DFT results

According to PBE+D3(BJ), Al2AsBi (No. 160) has a unit cell volume (hexagonal axes, Z = 3) of 324.5 Å³.

According to SOGGA, In2V3Ta3 (No. 107) has a unit cell volume of 266.3 Å³, a number of formula units Z of 2 and a volume per atom of 16.65 Å³.

At the DFT (PBEsol) level, Al4Co2Rh (No. 166) shows a unit cell volume (hexagonal axes, 21 atoms) of 278.1 Å³.

According to r2SCAN+rVV10, BiLuBa2O6 (No. 148) has a unit cell volume (hexagonal axes) of 459.9 Å³ and a number of formula units Z of 3.

According to r2SCAN+rVV10, PdTlPS4 (No. 140) has a unit cell volume (Z = 4) of 747.0 Å³.

According to DFT (PBEsol), InGa6Sb7 (R3) has a unit cell volume (hexagonal axes, Z = 3) of 1235 Å³ and a volume per atom of 29.40 Å³.

According to MS-B86bl, YScGe2 (Amm2) has a unit cell volume (8 atoms) of 168.6 Å³.

At the DFT-LDA level, InGa3N4 (P-43m) shows a unit cell volume of 96.17 Å³ and a number of formula units Z of 1.

According to r2SCAN+SOC, GeSi6C (No. 160) has a unit cell volume (hexagonal axes) of 435.4 Å³ and a number of atoms in the cell of 24.

According to PBEsol+D3(BJ), copper dichloride (CuCl2) (No. 164) has a unit cell volume (Z = 1) of 54.86 Å³.

At the r2SCAN meta-GGA level, Li2TlPO4 (I-42m) shows a unit cell volume of 199.9 Å³, a number of atoms in the cell of 16 and a volume per atom of 12.49 Å³.

According to r2SCAN meta-GGA, V2MgB6 (No. 191) has a unit cell volume of 73.44 Å³ and a number of formula units Z of 1.

According to DFT (PBEsol), Pd4GeV (P-6m2) has a unit cell volume of 86.78 Å³, a number of formula units Z of 1 and a volume per atom of 14.46 Å³.

According to r2SCAN meta-GGA, PbZr2C MAX phase has a unit cell volume of 149.4 Å³, a number of formula units Z of 2 and a volume per atom of 18.68 Å³.

According to r2SCAN meta-GGA, Ni12Lu2As7 (No. 174) has a unit cell volume (21 atoms) of 280.3 Å³.

At the HSE06 hybrid DFT level, Co2Y2Mg3 (No. 10) shows a unit cell volume of 149.5 Å³ and a number of atoms in the cell of 7.

According to PET-OMAD-S+D3(BJ) (machine-learned potential), dialuminum trisulfide (Al2S3) (No. 9) has a unit cell volume of 402.8 Å³ and a number of formula units Z of 4.

At the PET-OMat-S (machine-learned potential) level, Sc3MnCu2Pb3 (Amm2) shows a unit cell volume of 373.4 Å³ and a number of atoms in the cell of 18.

At the DFT (PBEsol) level, AlIn5P5Sb (No. 25) shows a unit cell volume (Z = 1) of 309.7 Å³.

According to r2SCAN+U, V5Ca3O12 (No. 167) has a unit cell volume (hexagonal axes) of 2873 Å³ and a number of atoms in the cell of 240.

According to r2SCAN+rVV10, CuTiHf (No. 129) has a unit cell volume (Z = 2) of 99.90 Å³ and a volume per atom of 16.65 Å³.

At the SevenNet-l3i5 (machine-learned potential) level, VTiO4 (No. 65) shows a unit cell volume of 126.0 Å³ and a number of formula units Z of 2.

According to r2SCAN meta-GGA, SrMg2Ti2O7 (Imm2) has a unit cell volume of 266.3 Å³ and a number of formula units Z of 2.

At the r2SCAN+rVV10 level, CsSiI3 (No. 160) shows a unit cell volume (hexagonal axes) of 611.1 Å³ and a number of formula units Z of 3.